Computed values

## NiLaO3 (space group R-3c)
r2SCAN results
remark: doubtful
heat of formation: -2.49 eV per atom

## tetragonal NH4I
r2SCAN+rVV10 results
single-axis rms displacement u_rms (N, 298 K): 0.171 Å
single-axis rms displacement u_rms (H, 298 K): 0.232 Å
single-axis rms displacement u_rms (I, 298 K): 0.157 Å

## Mo4V2Ge3C3 (space group C2/c)
r2SCAN results
average net Bader charge per V atom: 1.29 e
average net Bader charge per Mo atom: 0.98 e
average net Bader charge per Ge atom: -0.59 e
average net Bader charge per C atom: -1.57 e

## SiSeS (space group P21/c), N on S's site
HSE06 results
transition level ε(1−/0) measured from the VBM: 0.99 eV
transition level ε(1−/0) measured down from the CBM: 2.70 eV